ScKP₂O₇ (space group P2₁/c, No. 14) / r²SCAN shifted to the HSE06 gap / refractive index at long wavelengths: 1.59 / electronic permittivity: 2.52 / refractive index at 589 nm: 1.60 / birefringence at long wavelengths: 0.024 / birefringence at 589 nm: 0.026 / Abbe number: 66
HgBa₂P₂ (space group I4/mmm, No. 139) / PET-OMat-S (machine-learned potential) (remark: without LO-TO splitting) / top optical phonon: 322 cm-1
Na2TiF6 (space group P-31m) / mBEEF / energy of formation: -3.44 eV/atom
ZnCu₂PtSc₄ (space group R-3m, No. 166) / DFT-r2SCAN / width of hyperbolic range: 0.00 eV / mean interband ε2 from 800 to 2500 nm: 31